Zr2IrPt3Si4 in No. 115 by r2SCAN meta-GGA => B0 205 GPa
CrAu8Al2 in No. 12 by r2SCAN meta-GGA => NN Au–Al separation 2.66 Å, NN Cr–Au separation 2.77 Å
Zr3InB in Pm-3m by r2SCAN meta-GGA => ħω_p (intraband, unscreened) 3.40 eV, first (lowest) plasmon energy 0.68 eV, width of the transparency window above the plasmon 0.07 eV, absorptance averaged over the solar spectrum in the opaque limit 51 %, visible transmittance T_vis at a film thickness of 10 nm 17 %, mean imaginary part of the interband dielectric function from 800 to 2500 nm 6.6
hexagonal Ta3AlC2(0001)/TiAl3-type NbGa3(001) by r2SCAN+rVV10 => separation work 4.58 J/m2, shortest nearest-neighbor distance across the interface 2.63 Å, work function of the film minus that of the substrate 0.62 eV
La6AsP4 in No. 63 by r2SCAN+rVV10 => band center ε_4p − EF of occupied As states -2.56 eV, number of 3p electrons per phosphorus atom in filled states 3.8, band center ε_3p − EF of occupied P states -2.48 eV
CrON in No. 12, at 600 K by r2SCAN meta-GGA => a-axis lattice thermal conductivity of a single 100 nm grain 12 W m-1 K-1, b-axis lattice thermal conductivity of a single 100 nm grain 10 W m-1 K-1, lattice contribution to the thermal conductivity along c within one grain of size 100 nm 13 W m-1 K-1
CuFe5O8 in No. 216 by PBEsol+U (remark: signs depend on the cell's orientation) => piezoelectric constant d14 -2.0 pC/N
CuSc2AsS2 in No. 119 by PET-OMAD-S (machine-learned potential) => lowest zone-centre optic mode frequency (negative when imaginary) 34.94 1/cm